At the r2SCAN meta-GGA level, Ca2IrB10 [Pbam, #55] shows an electrons per atom (filled shells, Ir 5d) of 7.7, a band centre from the Fermi level (filled shells, Ir 5d) of -2.83 eV, an electrons per atom (filled shells, B 2p) of 2.6 and a band centre from the Fermi level (filled shells, B 2p) of -4.12 eV. At the PET-OMat-S+D3(BJ) (machine-learned potential) level, NaLi2LaP2 [P-3m1] shows a shear modulus (Hill average) of 48.00 GPa, a Young's modulus (Hill average) of 112.7 GPa, an elastic constant C11 of 128.5 GPa, an elastic constant C12 of 25.32 GPa, an elastic constant C13 of 28.53 GPa and an elastic constant C33 of 98.96 GPa. According to r2SCAN meta-GGA, Ba3Pd2Cd2 [Immm, #71] has a density of states within about 0.2 eV of the Fermi level of 0.534 states/eV per atom. At the r²SCAN+U and HSE06 level, Ca2InMoO6 [P2_1/c, #14] shows an electronic permittivity of 4.47, an ionic permittivity of 18.8, a refractive index of 2.11, a birefringence of 0.044, a reflectance below the gap of 0.128 and an electronic polarisability of 15.8 Å³ per formula unit. At the r²SCAN+rVV10 level, C16H11N5S2 [P-1] shows an electrons per atom (filled shells, S 3p) of 3.7 and a band centre from the valence band top (filled shells, S 3p) of -3.78 eV. At the r2SCAN meta-GGA level, ErMoC2 [Pnma, #62] shows a volume of 12.7 Å³ per atom. According to r2SCAN meta-GGA, Pu2Cl2F3 [C2/m, #12] has a hole mass (along a) of 7.8 m_e. At the r2SCAN meta-GGA level, K2TcBr2F4 [C2/m] shows an energy above hull of 50 meV/atom, a cohesive energy of 3.86 eV/atom and a density of 3.55 g/cm³. At the HSE06 hybrid DFT level, orthorhombic ZnSiN2 shows a theoretical least direct gap of 5.16 eV. At the r2SCAN meta-GGA level, Zn3InAlO6 [R3m, #160] (at 300 K) shows a frequency below which heat is carried (50%) of 68 cm-1 and a frequency below which heat is carried (90%) of 170 cm-1. At the r2SCAN meta-GGA level, SrAuTeO6 [C2, #5] shows an energy above hull of 78 meV/atom, a cohesive energy of 4.00 eV/atom, a density of 6.38 g/cm³ and a formation energy with spin-orbit coupling of -1.281 eV/atom. At the HSE06 hybrid DFT level, InSnS3 [P-31m, #162] shows a theoretical least direct gap of 1.85 eV, a theoretical band gap with spin-orbit coupling of 1.01 eV and a theoretical least direct gap with spin-orbit coupling of 1.83 eV. According to HSE06 hybrid DFT, CaSeF [C2/m, #12] has a density of 3.495 g/cm³, a mean distance to the nearest neighbour of 2.253 Å, a lattice constant a of 6.793 Å, a lattice constant b of 5.309 Å, a lattice constant c of 7.358 Å and a β of the conventional cell of 98.61 °. At the r²SCAN+rVV10 shifted to the HSE06 gap level, TlCl [Pm-3m] shows a direct absorption at 589 nm of 0.00 per μm and an efficiency of an ideal solar cell 0.5 μm thick by direct absorption of 7.7 %. According to r2SCAN meta-GGA, smithsonite (ZnCO3) [R-3c, #167] (at 300 K) has a lattice thermal conductivity within one 100 nm grain (a) of 4.2 W/(m K), a lattice thermal conductivity within one 100 nm grain (b) of 4.2 W/(m K) and a lattice thermal conductivity within one 100 nm grain (c) of 3.9 W/(m K). According to DFT-LDA, Sc4SnSbTe2 [P2/m, #10] (remark: doubtful: it includes the strain energy of another functional's geometry) has an energy of formation of -1.07 eV per atom. At the r2SCAN meta-GGA level, Cu3CoPt2Ni2 [Pmmm, #47] shows a density of states within about 0.2 eV of the Fermi level of 0.807 states/eV per atom, a spin polarisation near the Fermi level of -54.25 % and a largest spin moment on one atom of 2.137 μB. According to r²SCAN+rVV10, Al(001)/rock salt-structured VC(001) has a spacing of 1.80 Å. According to r²SCAN+rVV10, Y3SbTe6 [C2/m, #12] has a density of 5.53 g/cm³, an energy above competing phases of 71 meV/atom and a cohesive energy of 4.31 eV/atom. At the r2SCAN meta-GGA level, Ti3Pt2Ga3 [P-62m, #189] shows a mean Bader charge (Ti) of 1.40 e, a mean Bader charge (Pt) of -1.59 e and a mean Bader charge (Ga) of -0.34 e. According to r²SCAN + SOC, CoPd9Zn2 [P4/mmm, #123] has an orbital moments (spins along c, Co) of 0.086 μB. According to r²SCAN+rVV10, AsN2Se2 [C2/m, #12] has a reflectance (450 nm) of 35 %, a reflectance (550 nm) of 25 %, a reflectance (633 nm) of 26 % and a reflectance (650 nm) of 25 %. At the r²SCAN+rVV10 level, CsMg4Sb2As [P4/mmm, #123] shows a volume of 29.7 Å³ per atom. At the r²SCAN+rVV10 level, NaLiTl2Te2 [Ibam, #72] shows an energy above hull of 51 meV/atom, a cohesive energy of 2.78 eV/atom, a density of 6.41 g/cm³ and a formation energy with spin-orbit coupling of -0.664 eV/atom.